Computed values

* La5Mg4In (P4/mmm): r2SCAN volume of the conventional unit cell (10 atoms) 314.6 Å³, volume per atom 31.46 Å³
* CNNbTa (Pmm2): PET-OMat-S (machine-learned potential) volume of the conventional unit cell (Z = 1) 45.31 Å³
* AuSbSe<sub>2</sub> (P3m1): PBE volume of the conventional unit cell (Z = 1) 121.9 Å³
* SeTi (P-6m2): HSE12 volume of the conventional unit cell 32.98 Å³, number of atoms in the cell 2, volume per atom 16.49 Å³